Computed values

With r2SCAN+rVV10, we obtain for C28H14F10N4 (P-1) an energy above hull of 406 meV/atom, a cohesive energy of 5.21 eV/atom and a density of 1.68 g/cm³.
With r2SCAN+rVV10, we obtain for AuSe4S2Cl2 (P-1, no. 2) an energy above hull of 67 meV/atom, a cohesive energy of 2.72 eV/atom, a density of 4.66 g/cm³ and a formation energy with spin-orbit coupling of -0.121 eV/atom.
Calculations on C13H19NO7 (P2_1, no. 4) with r2SCAN+rVV10 yield an energy above hull of 214 meV/atom, a cohesive energy of 4.63 eV/atom and a density of 1.51 g/cm³.
With r²SCAN, we obtain for PdAgCaF6 (C2/c, no. 15) an energy above hull of 83 meV/atom, a cohesive energy of 3.88 eV/atom and a density of 4.51 g/cm³.
With r2SCAN+rVV10, we obtain for Ag2Y3RbTe6 (C2/m, no. 12) an energy above hull of 89 meV/atom, a cohesive energy of 4.13 eV/atom, a density of 5.30 g/cm³ and a formation energy with spin-orbit coupling of -1.187 eV/atom.
With r²SCAN, we obtain for AgBSe2 (C2/c, no. 15) an energy above hull of 85 meV/atom, a cohesive energy of 3.63 eV/atom and a density of 6.02 g/cm³.
With r2SCAN+rVV10, we obtain for Cs2TcCl5F (I4mm) an energy above hull of 22 meV/atom, a cohesive energy of 3.70 eV/atom and a density of 3.65 g/cm³.
Calculations on BiHoK2S4 (P2/m, no. 10) with r2SCAN+rVV10 (remark: 4f levels left out) yield an energy above hull of 0.0 meV/atom, a density of 4.64 g/cm³ and a formation energy with spin-orbit coupling of -1.541 eV/atom.
Calculations on Cs2Na2CeS4 (C2/m) with r2SCAN+rVV10 yield an energy above hull of 35 meV/atom, a cohesive energy of 3.89 eV/atom and a density of 3.72 g/cm³.
With r2SCAN+rVV10, we obtain for HfTiS4 (C2/m) an energy above hull of 18 meV/atom, a cohesive energy of 5.63 eV/atom, a density of 4.70 g/cm³ and a formation energy with spin-orbit coupling of -1.642 eV/atom.
Calculations on WKRbS4 (P2_1/m, no. 11) with r2SCAN+rVV10 yield an energy above hull of 1 meV/atom, a cohesive energy of 4.36 eV/atom, a density of 3.61 g/cm³ and a formation energy with spin-orbit coupling of -1.143 eV/atom.
With r2SCAN+rVV10, we obtain for Al2TlKCl8 (R-3, no. 148) an energy above hull of 9 meV/atom, a cohesive energy of 3.66 eV/atom, a density of 2.86 g/cm³ and a formation energy with spin-orbit coupling of -1.869 eV/atom.
Calculations on TiLiF5 (Immm, no. 71) with r²SCAN yield an energy above hull of 34 meV/atom, a cohesive energy of 5.04 eV/atom and a density of 2.75 g/cm³.
With r2SCAN+rVV10, we obtain for C2H8Cl2N4NiS2 (Cc) an energy above hull of 126 meV/atom, a cohesive energy of 3.92 eV/atom and a density of 2.00 g/cm³.
With r²SCAN, we obtain for beta-VAg3O4 an energy above hull of 37 meV/atom, a cohesive energy of 4.31 eV/atom and a density of 6.00 g/cm³.
With r²SCAN, we obtain for alpha-BP3N6 an energy above hull of 11 meV/atom, a cohesive energy of 5.11 eV/atom and a density of 3.26 g/cm³.
With r²SCAN, we obtain for Mg2NaKSi4O10F2 (C2/m, no. 12) an energy above hull of 0.0 meV/atom, a cohesive energy of 5.79 eV/atom and a density of 2.90 g/cm³.
Calculations on TaSrKSe4 (P2_1/m, no. 11) with r2SCAN+rVV10 yield an energy above hull of 0.0 meV/atom, a cohesive energy of 4.62 eV/atom, a density of 4.76 g/cm³ and a formation energy with spin-orbit coupling of -1.470 eV/atom.
With r²SCAN, we obtain for AuLaO (P4/nmm, no. 129) an energy above hull of 0.0 meV/atom, a cohesive energy of 5.80 eV/atom, a density of 9.42 g/cm³ and a formation energy with spin-orbit coupling of -2.381 eV/atom.
Calculations on Cu2RbCs3As2 (Pm, no. 6) with r2SCAN+rVV10 yield an energy above hull of 4 meV/atom, a cohesive energy of 2.63 eV/atom and a density of 4.81 g/cm³.
Calculations on Cu2GdLiF8 (I422, no. 97) with r2SCAN+U yield an energy above hull of 35 meV/atom and a density of 5.14 g/cm³.
With r²SCAN, we obtain for MoMgCa2O6 (P2_1/c, no. 14) an energy above hull of 0.0 meV/atom, a cohesive energy of 5.75 eV/atom and a density of 4.28 g/cm³.
Calculations on CsAgV2Cl8 (P-3) with r2SCAN+U+rVV10 yield an energy above hull of 89 meV/atom and a density of 3.14 g/cm³.
Calculations on Cs2TlGeCl5 (Cmc21) with r2SCAN+rVV10 yield an energy above hull of 40 meV/atom, a cohesive energy of 3.25 eV/atom, a density of 4.08 g/cm³ and a formation energy with spin-orbit coupling of -1.619 eV/atom.
Calculations on TiTlKF6 (P312, no. 149) with r²SCAN yield an energy above hull of 50 meV/atom, a cohesive energy of 4.65 eV/atom, a density of 3.91 g/cm³ and a formation energy with spin-orbit coupling of -3.194 eV/atom.
Calculations on Cu2Sr2S3 (C2/m, no. 12) with r²SCAN yield an energy above hull of 101 meV/atom, a cohesive energy of 4.29 eV/atom and a density of 4.60 g/cm³.
Calculations on MgO (P6_3/mmc, no. 194) with r²SCAN yield an energy above hull of 44 meV/atom, a cohesive energy of 5.20 eV/atom and a density of 3.58 g/cm³. In the lab, MgO (Fm-3m) shows a cohesive energy of 5.2 eV per atom (from formation heats). In the lab, MgO (periclase, Fm-3m) shows a density of 3.6 g/cm³ (298 K).
With r2SCAN+rVV10, we obtain for InSb (P4_2/mnm, no. 136) an energy above hull of 79 meV/atom, a cohesive energy of 2.84 eV/atom, a density of 5.36 g/cm³ and a formation energy with spin-orbit coupling of -0.124 eV/atom. Experimentally, InSb (F-43m) has a cohesive energy of 2.79 eV per atom (atomisation enthalpy). Experimentally, InSb (cubic -43m, F-43m) has a density of 5770 kg/m³. Experimentally, InSb (zincblende, F-43m) has a formation enthalpy of -30.5 kJ/mol, or -0.158 eV/atom (300 K).
With r²SCAN, we obtain for CrBa3N4 (Pnma, no. 62) an energy above hull of 27 meV/atom, a cohesive energy of 4.60 eV/atom and a density of 5.90 g/cm³.
With r2SCAN+U, we obtain for TaTiO4 (I4_1md, no. 109) an energy above hull of 0.0 meV/atom, a density of 7.09 g/cm³ and a formation energy with spin-orbit coupling of -3.236 eV/atom.
Calculations on HfMgBa2S5 (Cmc2_1, no. 36) with r2SCAN+rVV10 yield an energy above hull of 55 meV/atom, a cohesive energy of 5.23 eV/atom, a density of 4.68 g/cm³ and a formation energy with spin-orbit coupling of -2.080 eV/atom.
Calculations on Ag3Sc(PO4)2 (C2/m) with r²SCAN yield an energy above hull of 17 meV/atom, a cohesive energy of 5.05 eV/atom and a density of 5.24 g/cm³.